First-principles data

Co2Pd3Ni (#12) was studied in AM05 (remark: another spin order may be lower), where its magnetic moment equals 5.47 μB/formula unit.
NiPd2Zn (P4/mmm) was studied in PBEsol (remark: doubtful), where its magnetic moment equals 0.30 μB/formula unit.
Within r2SCAN, LaTa3N6 (#11) is found to have a magnetic moment of 0.00 μB/formula unit.
VHfS2Se2 (#12) was studied in r2SCAN+rVV10 (remark: another spin order may be lower), where its magnetic moment equals 1.04 μB/formula unit.
NaScTe2 (#166) was studied in r2SCAN+rVV10, where its magnetic moment equals 0.00 μB/formula unit.
RuIrO5 (#4) was studied in r2SCAN+rVV10, where its magnetic moment equals 0.00 μB/formula unit.
Y6IrS12 (#148) was studied in r2SCAN (remark: another spin order may be lower), where its magnetic moment equals 2.49 μB/formula unit.
Co2Pd2Ni3 (#44) was studied in PBEsol (remark: another spin order may be lower), where its magnetic moment equals 6.24 μB/formula unit.
Zn3SiO5 (#1) was studied in HSE06, where its magnetic moment equals 0.00 μB/formula unit.
FeCo2Ni4Au (#25) was studied in r2SCAN (remark: another spin order may be lower), where its magnetic moment equals 9.22 μB/formula unit.
Within r2SCAN, Rb2Pb2O3 (I213) is found to have a magnetic moment of 0.00 μB/formula unit.
Ru3O8 (#14) was studied in r2SCAN, where its magnetic moment equals 0.00 μB/formula unit.
Within HSE06, K2RhInH6 (R-3m) is found to have a magnetic moment of 0.00 μB/formula unit.
Within PBE, full-Heusler Fe2TiGe (#225) is found to have a magnetic moment of 0.00 μB/formula unit.
Within r2SCAN, Ba2Mn3As2O2 (#139) (remark: not the ground state) is found to have a magnetic moment of 9.87 μB/formula unit.
Within LDA, ZrFe4Si2 (#136) (remark: other calculations of this phase find no net moment) is found to have a magnetic moment of 2.79 μB/formula unit.
Within r2SCAN+U+rVV10, ZnMn2Cl6 (C2/c) is found to have a magnetic moment of 0.00 μB/formula unit.
Within PBE, CuCrWS4 (#10) (remark: another spin order may be lower) is found to have a magnetic moment of 1.50 μB/formula unit.
SrPbO2 (#14) was studied in r2SCAN+rVV10, where its magnetic moment equals 0.00 μB/formula unit.
Within PBEsol, Ca3Fe2B4C4AsP (#41) (remark: the magnetic order is undecided) is found to have a magnetic moment of 0.00 μB/formula unit.
Hg2CdTeSe2 (#36) was studied in r2SCAN+rVV10, where its magnetic moment equals 0.00 μB/formula unit.
Within r2SCAN, Rb2PtH4 (I4/mmm) is found to have a magnetic moment of 0.00 μB/formula unit.
Ru2FeSn (Fm-3m) was studied in r2SCAN, where its magnetic moment equals 4.35 μB/formula unit.
CuGa5Te8 (#111) was studied in r2SCAN+rVV10, where its magnetic moment equals 0.00 μB/formula unit.